First-principles data

rev-vdW-DF2 run on Co2Al5 (P6_3/mmc, No. 194) finished: volume of the unit cell (Z = 4) = 383.0 Å³
LAK run on In2GaAlSb4 (Pm, No. 6) finished: volume of the unit cell = 272.6 Å³, number of formula units Z = 1
MACE-MPA-0 (machine-learned potential) run on MgCaZnO3 (P3m1, No. 156) finished: volume of the unit cell (Z = 1) = 85.48 Å³
r2SCAN meta-GGA run on ZnHg3S2Se2 (C2) finished: volume of the unit cell = 413.8 Å³, number of atoms in the cell = 16
r2SCAN+rVV10 run on Li3Mg2Fe2N4 (C2, No. 5) finished: volume of the unit cell (22 atoms) = 221.8 Å³, volume per atom = 10.08 Å³
MACE-MPA-0 (machine-learned potential) run on NbNiAl2 (I-4m2) finished: volume of the unit cell (Z = 2) = 119.3 Å³
DFT-LDA run on Cs2TaI6 (P-3m1, No. 164) finished: volume of the unit cell = 335.7 Å³, number of formula units Z = 1
r2SCANh run on Ga16Ge7SiS8 (I-4) finished: volume of the unit cell = 1400 Å³, number of formula units Z = 2, volume per atom = 21.87 Å³
PET-OMAD-S (machine-learned potential) run on Hf4Ni4SnGe3 (P-43m) finished: volume of the unit cell = 201.1 Å³, number of atoms in the cell = 12
GGA-PBEsol run on TiNbSi (I4mm, No. 107) finished: volume of the unit cell = 93.16 Å³, number of atoms in the cell = 6
GGA-PBEsol run on berlinite (AlPO4) (P3121) finished: volume of the unit cell (Z = 3) = 236.6 Å³, volume per atom = 13.14 Å³
revPBE run on AlIn3 (Pm-3m, No. 221) finished: volume of the unit cell (4 atoms) = 103.7 Å³